r2SCAN meta-GGA run on Y3Zn4Si4 (space group Immm) finished: product of λ and the phonons' mean square energy in r2SCAN, with any correction for spin-orbit coupling = 168 meV², logarithmic mean energy of the phonons that couple in r2SCAN, with any correction for spin-orbit coupling = 18.3 meV, thermodynamic critical field at 0 K = 0 mT